Computed values

With TM, we obtain for Cd2Ag3CuGe2Te8 (C2, No. 5) (remark: doubtful: it includes the strain energy of another functional's geometry) an energy of mixing from Cu2CdGeTe4 and Ag2CdGeTe4 in the I-42m structure of 1.891 meV/atom.